In5CuPd6 in C2/m, V_Pd^{0} defect (next to 2 Cu, 6 In and 6 Pd), 24 atoms/cell by PBEsol -> density of states within about 0.4 eV of the Fermi energy 0.376 states/eV per atom
ScAl2 in P63/mmc, Ta substituting for Sc, 1 in 12 by TASK -> density of states within about 0.4 eV of the Fermi energy 0.449 states/eV per atom
NbSn3S7Se in R3m by HSE06 -> density of states within about 0.4 eV of the Fermi energy 0.239 states/eV per atom
MoW2NbS8 in P3m1, -2.4% uniaxial deformation along [1-100] by HSE12 -> density of states within about 0.4 eV of the Fermi energy 0.154 states/eV per atom